First-principles data

* V4O9 [Pnma]: r2SCAN+U charge-current spin polarization Pj 100 %
* Nb₂RaF₁₁ [Ibam]: r²SCAN charge-current spin polarization Pj 100 %
* Sc₃MnK₄Te₈ [R-3m]: r2SCAN+rVV10 charge-current spin polarization Pj 86 %